Simulation summary

Compound, Symmetry, Theory, Energy width ΔE of the hyperbolic window [eV], Absorptive part ε2 of the interband dielectric function averaged from 800 to 2500 nm
Zr4CoAl, I422, r2SCAN meta-GGA, 0.00, 58
SrCaCu2Si2, P-3m1, r2SCAN meta-GGA, 0.44, 16
orthorhombic strontium nickel silver arsenide (Sr2NiAgAs4), "Amm2, orthorhombic", r2SCAN meta-GGA, 0.44, 20
tetragonal Mg6PdCu intermetallic, "I4/mmm, tetragonal", r2SCAN meta-GGA, 0.00, 35
Ba2Pd3CuGe4, P-4m2, r2SCAN meta-GGA, 0.00, 34
orthorhombic Ca6RhPd5 intermetallic, "Cmmm, orthorhombic", r2SCAN meta-GGA, 0.00, 38
hexagonal Ti6ZnSn intermetallic, "P-6m2, hexagonal", r2SCAN meta-GGA, 0.00, 49
hexagonal La6CoZn2 intermetallic, "P-62m, hexagonal", r2SCAN meta-GGA, 0.00, 64
tetragonal Sc2AgAl2 intermetallic, "P4/mbm, tetragonal", r2SCAN meta-GGA, 0.00, 31
3R-NbSe2, R3m, r²SCAN+rVV10, 0.02, 3.1
hexagonal SrPd3Al2 intermetallic, "P6/mmm, hexagonal", r2SCAN meta-GGA, 0.00, 34
orthorhombic Sr2MgCu intermetallic, "Amm2, orthorhombic", r2SCAN meta-GGA, 0.00, 34
Mg4Pt15In, P4/mmm, r2SCAN meta-GGA, 0.00, 35
monoclinic strontium indium silicide (SrInSi), "C2/m, monoclinic", r2SCAN meta-GGA, 0.00, 21
orthorhombic Mg5CuAg6 intermetallic, "Immm, orthorhombic", r2SCAN meta-GGA, 0.00, 23
Sr3ScTa2O9, P-3m1, r2SCAN meta-GGA, 0.00, 0.17